brannerite-type zinc metavanadate [C2/m]
functional: r2SCAN
theoretical change in band gap per unit volumetric strain: 3.29 eV
theoretical derivative of the smallest direct gap with respect to ln V: 2.99 eV